Computed values

Crystal, Space group, Case, Theory, Mean atomic volume [Å^3/atom]
hexagonal Sc₃CuZn₃Si₂, "P-62m, #189", -, r2SCAN, 16.1
monoclinic GaAlB₂P₄, "Pm, #6", -1.6% biaxial strain parallel to (100), PBEsol, 15.3
tetragonal AlAu₅P, "P4/mmm, #123", -, PET-OMat-S (machine-learned potential), 18.0
Cr3TeO8, P63mc, -, r2SCAN+U, 11.3